First-principles data

Pr3GaO6 [Cmc2_1] by r²SCAN => formation energy per atom -3.25 eV atom⁻¹